First-principles data

crystal  symmetry  system  method  remark  result
α-Al2O3  R-3c  F on O's site next to a vacancy of Al  r²SCAN  the host may rearrange around F_O–v_Al(+1)  E(+/0) - E_VBM 0.34 eV
CuAu-I ordered In₀.₅Ga₀.₅As  P4̄m2, No. 115  pair made of C incorporated on the As sublattice and C incorporated on the As sublattice, alloy in an ordered configuration  HSE06  -  E(2+/2-) - E_VBM 0.45 eV; E_CBM - E(2+/2-) 0.17 eV
monoclinic HfO₂  -  pair made of C incorporated on the O sublattice and an O vacancy defect  r²SCAN  C_O–v_O(+6) may not be converged  E(6+/4+) - E_VBM 1.56 eV
amorphous tantalum-oxygen (28.6 at.% Ta and 71.4 at.% O)  -  Fe incorporated on the Ta site, avg. over sites  HSE06  this method failed its lab check; a learned potential made the glass  acceptor ionization energy (0/-) 1.35 eV; E_CBM - E(0/-) 3.53 eV; E(-/2-) - E_VBM 1.55 eV; E_CBM - E(-/2-) 3.34 eV; E(2-/3-) - E_VBM 3.81 eV; E_CBM - E(2-/3-) 1.07 eV
Sr3WN4  Pmn21  N on W's site  HSE06  -  E(2+/+) - E_VBM 1.68 eV; E_CBM - E(2+/+) 1.45 eV
S₃TaTl  Pnma, No. 62  Ti incorporated on the Ta sublattice  r2SCAN with HSE06 band edges  -  E(+/-) - E_VBM 0.44 eV; E_CBM - E(+/-) 0.65 eV
Hf2ON2  I4/mmm  N vacancy  HSE06  further charges may be stable  E(3+/2+) - E_VBM 0.60 eV; E_CBM - E(3+/2+) 2.42 eV; E(2+/+) - E_VBM 1.17 eV; E_CBM - E(2+/+) 1.85 eV; E(+/0) - E_VBM 2.99 eV; donor ionization energy (+/0) 0.04 eV
CaCuP  P6₃/mmc, No. 194  S incorporated on the P sublattice  r2SCAN with HSE06 band edges  -  E(+/0) - E_VBM 0.38 eV; donor ionization energy (+/0) 0.03 eV